Task: estimate the PBEsol result for trigonal Sr2CdZnO2Se2 [P3m1, trigonal].
Answer: unit cell volume 170.6 Å³, number of formula units Z 1 and volume per atom 21.32 Å³

Task: estimate the MS-B86bl result for cubic YScF6 [Fm-3m, cubic].
Answer: unit cell volume 609.5 Å³ and number of formula units Z 4